According to r2SCAN meta-GGA, AuTiS2 [R-3m] has a width of the hyperbolic region of 0.00 eV and an average imaginary part of the interband relative permittivity (800–2500 nm) of 7.4.
According to r2SCAN meta-GGA, Pt3Zn2Ga [P-3m1] has a width of the hyperbolic region of 0.00 eV and an average imaginary part of the interband relative permittivity (800–2500 nm) of 10.